DFT results

IrO2 (space group P42/mnm), at 3 GPa
functional: DFT-PBEsol
(V − V_0)/V_0: -0.997 %

yttrium gallium nitride (YGaN₂) (space group P4̄m2), 2.5 GPa
functional: DFT (r2SCAN)
(V − V_0)/V_0: -1.717 %

wurtzite CdSe (space group P63mc), at 1.5 GPa
functional: DFT-PBEsol
(V − V_0)/V_0: -2.660 %

hexagonal palladium monotelluride, 2 GPa
functional: DFT-PBEsol
(V − V_0)/V_0: -1.636 %

greenockite (cadmium monosulfide), 1.5 GPa
functional: DFT-PBEsol
(V − V_0)/V_0: -2.271 %

zinc silicon nitride (space group P3m1), 4.5 GPa
functional: DFT-PBEsol
(V − V_0)/V_0: -2.293 %

lanthanum aluminum germanide (space group I4₁md), 0.5 GPa
functional: DFT-PBEsol
(V − V_0)/V_0: -0.628 %

tetragonal PbTiO3 (space group P4mm), at 10 GPa
functional: DFT-PBEsol
(V − V_0)/V_0: -8.043 %

cobalt zirconium silicide (Co₂ZrSi₂) (space group I4/mmm), 10 GPa
functional: DFT-PBEsol
(V − V_0)/V_0: -4.430 %

MoP (space group P-6m2), at 4 GPa
functional: DFT-PBEsol
(V − V_0)/V_0: -1.641 %

ordered Sn₀.₃₇₅Ge₀.₃₇₅Si₀.₂₅ (space group P3m1), 6 GPa
functional: DFT-PBE
(V − V_0)/V_0: -9.637 %

wurtzite AlN (space group P63mc), at 4.5 GPa
functional: DFT-PBEsol
(V − V_0)/V_0: -2.119 %

nitratine (nitrate of soda), 2.5 GPa
functional: DFT (r2SCAN)
(V − V_0)/V_0: -6.181 %

hexagonal close-packed rhenium, 2.5 GPa
functional: DFT-PBEsol
(V − V_0)/V_0: -0.620 %

rutile magnesium difluoride, 4 GPa
functional: DFT-PBEsol
(V − V_0)/V_0: -3.715 %

ordered AlAs₀.₅Sb₀.₅ (space group P4̄m2), 1 GPa
functional: DFT-PBEsol
(V − V_0)/V_0: -1.555 %

cristobalite-type BAsO4 (space group I-4), at 5 GPa
functional: DFT-PBEsol
(V − V_0)/V_0: -8.234 %

Lu (space group P63/mmc), at 8 GPa
functional: DFT-PBEsol
(V − V_0)/V_0: -12.10 %

hexagonal LiO (space group P63/mmc), at 6 GPa
functional: DFT-PBEsol
(V − V_0)/V_0: -6.512 %

rhombohedral elemental bismuth, 1 GPa
functional: DFT-PBEsol
(V − V_0)/V_0: -2.400 %

ditantalum silicide (space group I4/mcm), 4 GPa
functional: DFT-PBEsol
(V − V_0)/V_0: -1.682 %

ε-titanium(II) hydride (space group I4/mmm), 12 GPa
functional: DFT-PBEsol
(V − V_0)/V_0: -6.819 %

NaNCO (space group R3m), at 7.5 GPa
functional: DFT (r2SCAN)
(V − V_0)/V_0: -15.82 %

B11 ZrAg (space group P4/nmm), 12 GPa
functional: DFT-PBEsol
(V − V_0)/V_0: -7.885 %